Task: estimate the r2SCAN with spin-orbit coupling, by independent particles and with the shift to HSE06's gap, at long wavelengths result for InS (P6₃/mmc) (gap: HSE06, wavelength: 589, thickness: 500).
Answer: independent-particle refractive index with SOC in the long-wavelength limit 2.55 and Δn(ω→0) (IPA+SOC) 0.128